Formula & Space group & Theory & Square root of the 1D mean-square displacement of Ca at 0 K [pm] & Square root of the 1D mean-square displacement of Ca at 300 K [pm] & Square root of the 1D mean-square displacement of Sr at 0 K [pm] & Square root of the 1D mean-square displacement of Sr at 300 K [pm] & Square root of the 1D mean-square displacement of Sb at 0 K [pm] & Square root of the 1D mean-square displacement of Sb at 300 K [pm] \\
\hline
SrCaSb & I4/mmm, no. 139 & r2SCAN & 5.5 & 10.9 & 4.7 & 11.0 & 4.0 & 9.8 \\